{"compound": "cubic TiCrRhZn", "space_group": "F-43m", "method": "r2SCAN meta-GGA", "enthalpy of formation [eV atom⁻¹]": -0.46}
{"compound": "K2U2TiTe6", "space_group": "C2/m", "method": "r²SCAN+rVV10", "average Bader charge of K [e]": 0.80, "average Bader charge of U [e]": 1.72, "average Bader charge of Ti [e]": 1.47, "average Bader charge of Te [e]": -1.09}
{"compound": "rhombohedral Ca3RuO6", "space_group": "R-3", "method": "r2SCAN meta-GGA", "atomic volume [Å3/atom]": 13.7}
{"compound": "trigonal Li2Ta2O3F6", "space_group": "P3121", "method": "r²SCAN shifted to the HSE06 gap", "n(0)": 1.62, "optical dielectric constant": 2.64, "real refractive index (589 nm)": 1.65, "long-wavelength refractive-index anisotropy": 0.064, "birefringence Δn at 589 nm": 0.076, "V-number": 33}
{"compound": "monoclinic Rb2US2Cl4", "space_group": "C2/m", "method": "r²SCAN+rVV10", "atomic volume [Å3/atom]": 28.7}
{"compound": "Sn2TeO5", "space_group": "P-421c", "method": "SevenNet-0 (machine-learned potential)", "G_Hill [GPa]": 11.12, "Young's modulus E in the Hill approximation [GPa]": 26.40, "elastic stiffness coefficient c11 [GPa]": 21.06, "elastic stiffness coefficient c12 [GPa]": 8.29, "elastic stiffness coefficient c13 [GPa]": 7.26, "elastic stiffness coefficient c33 [GPa]": 44.11}
{"compound": "rhombohedral CdHg3ZnTe5 (11-20) surface", "space_group": "R3m", "system": "6.8-Å-thick slab", "method": "HSE06 hybrid DFT", "computed direct band gap [eV]": 1.710}
{"compound": "orthorhombic VWNiIr", "space_group": "Pmmm", "method": "r2SCAN meta-GGA", "rigidity modulus [GPa]": 137, "Young's modulus of elasticity [GPa]": 356, "negative ratio of transverse to axial strain": 0.30, "density ρ [g/cc]": 15.2, "incompressibility K [GPa]": 290, "universal elastic anisotropy (A_U)": 1.4}
{"compound": "rhombohedral Sr2Pd6SnB", "space_group": "R-3m", "method": "r2SCAN meta-GGA", "CIE L*": 79, "CIELAB a*": -6, "CIELAB yellow-blue coordinate b*": 8, "CIE 1976 a,b chroma": 11}
{"compound": "NiAl2ZrN4", "space_group": "C2/m", "method": "r2SCAN meta-GGA", "magnetic moment per atom [μB per atom]": 0.00}
{"compound": "Ag3RuI2Cl6", "space_group": "C2/m", "method": "r²SCAN+rVV10", "Ag 4d PDOS at E_F (states/eV/Ag atom)": 0.28, "Ru 4d PDOS at E_F (states/eV/Ru atom)": 1.23, "I 5p PDOS at E_F (states/eV/I atom)": 0.65, "Cl 3p PDOS at E_F (states/eV/Cl atom)": 0.21}
{"compound": "ScTaNi2Sn2", "space_group": "R3m", "method": "r2SCAN meta-GGA", "computed minimum vertical gap between the valence and conduction bands [eV]": 1.12, "computed E_g^SOC [eV]": 0.45}